First-principles data

compound  space group  method  result
BaCaCoF6  P-31c  r²SCAN+U  volume of the conventional unit cell 307.4 Å³; number of formula units Z 2
HIn2Se6Ta3  P-3c1  r²SCAN+rVV10  volume of the conventional unit cell (Z = 2) 528.2 Å³; volume per atom 22.01 Å³
simple cubic bismuth  Pm-3m  DFT-LDA  volume of the conventional unit cell (1 atom) 33.09 Å³; volume per atom 33.09 Å³
AuBa4Co2Zn  P-6m2  SevenNet-0 (machine-learned potential)  volume of the conventional unit cell 314.8 Å³; number of atoms in the cell 8
ordered In0.5Ga0.5BAs2  Amm2  DFT (r2SCAN)  volume of the conventional unit cell 307.3 Å³; number of atoms in the cell 16
As2S2Sr3Zr  R-3m  hybrid DFT (HSE06)  volume of the conventional unit cell (hexagonal axes) 626.4 Å³; number of atoms in the cell 24
silicon carbide  P3m1  PET-OMat-S (machine-learned potential)  volume of the conventional unit cell (6 atoms) 65.54 Å³
Al2As2GaSb  Cm  rev-vdW-DF2  volume of the conventional unit cell 303.9 Å³; number of atoms in the cell 12
Mg5P2Te2  P-3m1  r²SCAN+rVV10  volume of the conventional unit cell (Z = 1) 200.2 Å³; volume per atom 22.24 Å³
GePtSc2  P21/m  DFT (r2SCAN)  volume of the conventional unit cell 152.7 Å³; number of formula units Z 2
Al6GeO48Si16Tc  P1  r²SCAN+rVV10  volume of the conventional unit cell (72 atoms) 863.3 Å³
Cl6OsRbTl  C2  r²SCAN+rVV10  volume of the conventional unit cell (Z = 4) 1085 Å³
CuAlSe2  Pmm2  DFT (PBEsol)  volume of the conventional unit cell 85.27 Å³; number of atoms in the cell 4
Pt3Si3Ti2Zr  P3m1  DFT (PBEsol)  volume of the conventional unit cell 155.6 Å³; number of formula units Z 1
anti-ThCr2Si2-type Er2BiO2  I4/mmm  hybrid DFT (HSE06)  volume of the conventional unit cell (10 atoms) 198.1 Å³
Na4NiO3  Cc  r²SCAN+U  volume of the conventional unit cell 465.0 Å³; number of atoms in the cell 32
cubic potassium antimonide  -  DFT (r2SCAN)  volume of the conventional unit cell 604.0 Å³; number of formula units Z 4
BiBrRu  P63/m  DFT (PBE)  volume of the conventional unit cell (Z = 6) 537.7 Å³; volume per atom 29.87 Å³
LaAlIrO6  P-31c  DFT (r2SCAN)  volume of the conventional unit cell (18 atoms) 230.9 Å³
carbon dioxide  Pbcn  DFT-LDA  volume of the conventional unit cell 151.3 Å³; number of atoms in the cell 12; volume per atom 12.61 Å³
BrCsF2  Pnnm  PET-MAD-S 1.6+D3(BJ) (machine-learned potential)  volume of the conventional unit cell (Z = 2) 217.6 Å³
CuPt  P4/mmm  vdW-DF2  volume of the conventional unit cell (2 atoms) 30.80 Å³
Mo5B2Si  I4/mcm  DFT (PBEsol)  volume of the conventional unit cell (Z = 4) 397.5 Å³; volume per atom 12.42 Å³
AgS2Y  P-421m  r²SCAN+rVV10  volume of the conventional unit cell (8 atoms) 172.7 Å³